[DFT (r2SCAN)] hexagonal GaNi2Ba in P6_3/mmc, no. 194: reflection dip wavelength λ_dip = 570 nm, reflectivity at the dip wavelength = 47 %
[r2SCAN+rVV10] tetragonal BiCuSrSb in P4/nmm, no. 129: reflection dip wavelength λ_dip = 480 nm, reflectivity at the dip wavelength = 21 %